Simulation summary

At the r2SCAN+rVV10 level, FeNb4S8 (space group C2/m) shows a magnetization M of 0.00 Bohr magnetons per atom.

At the GGA-PBEsol level, CaTaN2 (10-14) (space group R-3m) shows a vacuum work function of 2.14 eV.